First-principles data

Q: What does r²SCAN+rVV10 give for Bi3Ca10Sb3 (P-62m)?
A: The N_3d(EF) of Ca in states/(eV·Ca atom) is 0.093, the N_6s(EF) of Bi in states/(eV·Bi atom) is 0.004, the N_6p(EF) of Bi in states/(eV·Bi atom) is 0.021, the N_5s(EF) of Sb in states/(eV·Sb atom) is 0.004 and the N_5p(EF) of Sb in states/(eV·Sb atom) is 0.020.

Q: What does r²SCAN give for AuRh3La2Sb4 (P-4m2)?
A: The N_5d(EF) of La in states/(eV·La atom) is 0.40, the N_4f(EF) of La in states/(eV·La atom) is 0.094, the N_4d(EF) of Rh in states/(eV·Rh atom) is 0.45, the N_5d(EF) of Au in states/(eV·Au atom) is 0.088, the N_5s(EF) of Sb in states/(eV·Sb atom) is 0.046 and the N_5p(EF) of Sb in states/(eV·Sb atom) is 0.25.

Task: estimate the r²SCAN result for CuIrHf (Cmcm).
Answer: N_5d(EF) of Hf in states/(eV·Hf atom) 0.83, N_5d(EF) of Ir in states/(eV·Ir atom) 0.23 and N_3d(EF) of Cu in states/(eV·Cu atom) 0.19

Q: What does r²SCAN give for TiTmGe (P4/nmm)?
A: The N_5d(EF) of Tm in states/(eV·Tm atom) is 0.52, the N_3d(EF) of Ti in states/(eV·Ti atom) is 0.49, the N_4s(EF) of Ge in states/(eV·Ge atom) is 0.006 and the N_4p(EF) of Ge in states/(eV·Ge atom) is 0.093.

Task: estimate the r²SCAN result for In6Ag12Mg (R-3).
Answer: N_4d(EF) of Ag in states/(eV·Ag atom) 0.050, N_5s(EF) of In in states/(eV·In atom) 0.094 and N_5p(EF) of In in states/(eV·In atom) 0.58

Task: estimate the r²SCAN result for Fe2Cu13Ge2S16 (P-43m).
Answer: N_3d(EF) of Cu in states/(eV·Cu atom) 0.41, N_3d(EF) of Fe in states/(eV·Fe atom) 0.15, N_4s(EF) of Ge in states/(eV·Ge atom) 0.005, N_4p(EF) of Ge in states/(eV·Ge atom) 0.020 and N_3p(EF) of S in states/(eV·S atom) 0.40

Q: What does r²SCAN give for NiCr3Sb4 (P-3m1)?
A: The N_3d(EF) of Cr in states/(eV·Cr atom) is 0.26, the N_3d(EF) of Ni in states/(eV·Ni atom) is 0.23, the N_5s(EF) of Sb in states/(eV·Sb atom) is 0.031 and the N_5p(EF) of Sb in states/(eV·Sb atom) is 0.19.

Task: estimate the r²SCAN result for Mo2Nb2Ta3 (R-3m).
Answer: N_5d(EF) of Ta in states/(eV·Ta atom) 0.95, N_4d(EF) of Nb in states/(eV·Nb atom) 0.80 and N_4d(EF) of Mo in states/(eV·Mo atom) 0.66

Q: What does r²SCAN+rVV10 give for WO2I2 (tungsten diiodide dioxide) (P4/mmm)?
A: The N_5d(EF) of W in states/(eV·W atom) is 0.12, the N_2p(EF) of O in states/(eV·O atom) is 0.009 and the N_5p(EF) of I in states/(eV·I atom) is 0.34.

Task: estimate the r²SCAN result for SnPtMg (Pnma).
Answer: N_5d(EF) of Pt in states/(eV·Pt atom) 0.16, N_5s(EF) of Sn in states/(eV·Sn atom) 0.036 and N_5p(EF) of Sn in states/(eV·Sn atom) 0.37

Q: What does r²SCAN give for Cu15Ni (P-6m2)?
A: The N_3d(EF) of Ni in states/(eV·Ni atom) is 0.73 and the N_3d(EF) of Cu in states/(eV·Cu atom) is 0.12.

Task: estimate the r²SCAN result for Ga4Rh2NiY (R-3m).
Answer: N_4d(EF) of Y in states/(eV·Y atom) 0.48, N_3d(EF) of Ni in states/(eV·Ni atom) 0.59, N_4d(EF) of Rh in states/(eV·Rh atom) 0.63, N_4s(EF) of Ga in states/(eV·Ga atom) 0.045 and N_4p(EF) of Ga in states/(eV·Ga atom) 0.27

Task: estimate the r²SCAN result for ZnY3C (Pnma).
Answer: N_4d(EF) of Y in states/(eV·Y atom) 0.93, N_3d(EF) of Zn in states/(eV·Zn atom) 0.010 and N_2p(EF) of C in states/(eV·C atom) 0.21

Q: What does r²SCAN give for Pt3NiY4 (Pm)?
A: The N_4d(EF) of Y in states/(eV·Y atom) is 0.75, the N_3d(EF) of Ni in states/(eV·Ni atom) is 0.31 and the N_5d(EF) of Pt in states/(eV·Pt atom) is 0.11.

Task: estimate the r²SCAN result for Sn4Cu9Nd (I4/mcm).
Answer: N_5d(EF) of Nd in states/(eV·Nd atom) 0.66, N_3d(EF) of Cu in states/(eV·Cu atom) 0.063, N_5s(EF) of Sn in states/(eV·Sn atom) 0.045 and N_5p(EF) of Sn in states/(eV·Sn atom) 0.26

Q: What does r²SCAN give for ZnPd3Ba2 (Pmm2)?
A: The N_5d(EF) of Ba in states/(eV·Ba atom) is 0.41, the N_4d(EF) of Pd in states/(eV·Pd atom) is 0.22 and the N_3d(EF) of Zn in states/(eV·Zn atom) is 0.008.

Q: What does r²SCAN give for RhFeTi2Sb2 (R3m)?
A: The N_3d(EF) of Ti in states/(eV·Ti atom) is 0.41, the N_3d(EF) of Fe in states/(eV·Fe atom) is 0.79, the N_4d(EF) of Rh in states/(eV·Rh atom) is 0.077, the N_5s(EF) of Sb in states/(eV·Sb atom) is 0.005 and the N_5p(EF) of Sb in states/(eV·Sb atom) is 0.089.

Q: What does r²SCAN give for Pd12Sr (I4/mmm)?
A: The N_4d(EF) of Sr in states/(eV·Sr atom) is 0.15 and the N_4d(EF) of Pd in states/(eV·Pd atom) is 1.50.

Task: estimate the r²SCAN result for Pd6Ni2Fe (P-3).
Answer: N_3d(EF) of Fe in states/(eV·Fe atom) 0.49, N_3d(EF) of Ni in states/(eV·Ni atom) 1.17 and N_4d(EF) of Pd in states/(eV·Pd atom) 0.38

Q: What does r²SCAN give for GaTcTi2 (P4/mmm)?
A: The N_3d(EF) of Ti in states/(eV·Ti atom) is 0.51, the N_4d(EF) of Tc in states/(eV·Tc atom) is 0.11, the N_4s(EF) of Ga in states/(eV·Ga atom) is 0.005 and the N_4p(EF) of Ga in states/(eV·Ga atom) is 0.071.

Task: estimate the r²SCAN result for InZn6Ba2 (P-3m1).
Answer: N_5d(EF) of Ba in states/(eV·Ba atom) 0.69, N_3d(EF) of Zn in states/(eV·Zn atom) 0.005, N_5s(EF) of In in states/(eV·In atom) 0.050 and N_5p(EF) of In in states/(eV·In atom) 0.57

Q: What does r²SCAN+U give for Ca3Fe2O7 (Cmc21)?
A: The N_3d(EF) of Ca in states/(eV·Ca atom) is 0.007, the N_3d(EF) of Fe in states/(eV·Fe atom) is 0.13 and the N_2p(EF) of O in states/(eV·O atom) is 0.12.

Q: What does r²SCAN give for SrCuAu2 (R-3m)?
A: The N_4d(EF) of Sr in states/(eV·Sr atom) is 0.30, the N_3d(EF) of Cu in states/(eV·Cu atom) is 0.075 and the N_5d(EF) of Au in states/(eV·Au atom) is 0.046.

Task: estimate the r²SCAN result for AuYSrSi3 (Fmmm).
Answer: N_4d(EF) of Sr in states/(eV·Sr atom) 0.62, N_4d(EF) of Y in states/(eV·Y atom) 0.92, N_5d(EF) of Au in states/(eV·Au atom) 0.068 and N_3p(EF) of Si in states/(eV·Si atom) 0.15

Q: What does r²SCAN give for Pt3Ni7 (C2/m)?
A: The N_3d(EF) of Ni in states/(eV·Ni atom) is 1.28 and the N_5d(EF) of Pt in states/(eV·Pt atom) is 0.48.

Task: estimate the r²SCAN result for Pd13Mg2 (P-1).
Answer: N_4d(EF) of Pd in states/(eV·Pd atom) 1.25

Task: estimate the r²SCAN result for Ba2SrMg2 (Cmmm).
Answer: N_5d(EF) of Ba in states/(eV·Ba atom) 1.11 and N_4d(EF) of Sr in states/(eV·Sr atom) 1.00

Task: estimate the r²SCAN result for GaPd12Hf3 (P4/mmm).
Answer: N_5d(EF) of Hf in states/(eV·Hf atom) 0.18, N_4d(EF) of Pd in states/(eV·Pd atom) 0.043, N_4s(EF) of Ga in states/(eV·Ga atom) 0.031 and N_4p(EF) of Ga in states/(eV·Ga atom) 0.17

Task: estimate the r²SCAN+rVV10 result for RhSrSb (P21/c).
Answer: N_4d(EF) of Sr in states/(eV·Sr atom) 0.15, N_4d(EF) of Rh in states/(eV·Rh atom) 0.27, N_5s(EF) of Sb in states/(eV·Sb atom) 0.020 and N_5p(EF) of Sb in states/(eV·Sb atom) 0.23

Q: What does r²SCAN give for Y6C2Te3Se (C2/m)?
A: The N_4d(EF) of Y in states/(eV·Y atom) is 0.70, the N_2p(EF) of C in states/(eV·C atom) is 0.071, the N_5s(EF) of Te in states/(eV·Te atom) is 0.006, the N_5p(EF) of Te in states/(eV·Te atom) is 0.071 and the N_4p(EF) of Se in states/(eV·Se atom) is 0.048.

Q: What does r²SCAN give for InCu2Sc8 (C2/m)?
A: The N_3d(EF) of Sc in states/(eV·Sc atom) is 0.70, the N_3d(EF) of Cu in states/(eV·Cu atom) is 0.064, the N_5s(EF) of In in states/(eV·In atom) is 0.015 and the N_5p(EF) of In in states/(eV·In atom) is 0.26.